First-principles data

DFT-LDA run on TiCo7 in Fm-3m finished: unit-cell volume (Z = 4) = 332.0 Å³
r2SCAN meta-GGA run on ZnNdAsO in #129 finished: unit-cell volume = 147.3 Å³, number of formula units Z = 2